Simulation summary

Crystal, Method, Remark, Result
MoSTe/GaGeTe heterobilayer, r²SCAN+rVV10, -, interlayer binding energy 14.8 meV Å⁻²; interlayer spacing 3.91 Å; interface dipole energy -0.0105 eV
MoSTe/HfSe2 heterobilayer, r²SCAN+rVV10, "unreliable, as it has next to no gap", interlayer binding energy 16.04 meV Å⁻²; interlayer spacing 3.695 Å